Calculated properties

FeScO2(OH)2 (space group Fdd2); r²SCAN; unit-cell volume: 567.7 Å³; number of formula units Z: 8
Mn3ReO6 (space group R3); r²SCAN; cell volume (hexagonal axes): 330.6 Å³; number of atoms in the cell: 30
strontium magnesium fluoride SrMgF4 (space group I41/a); r²SCAN; conventional cell volume (Z = 4): 339.1 Å³
HfGeS2 (space group R-3m); r²SCAN; unit cell volume (hexagonal axes): 266.6 Å³; number of atoms in the cell: 12
C24H22Cl6N6O4Zn (space group C2); r²SCAN+rVV10; cell volume V (Z = 2): 1409 Å³; volume per atom: 11.18 Å³
intermetallic NaCdBi (space group Pnma); r²SCAN+rVV10; cell volume V (Z = 4): 337.6 Å³
PbAl2SnO6 (space group I-42m); r²SCAN; unit cell volume: 211.0 Å³; number of atoms in the cell: 20
AuInTeSe (space group R3m); PET-OMAD-S (machine-learned potential); cell volume (hexagonal axes, Z = 3): 284.8 Å³; volume per atom: 23.73 Å³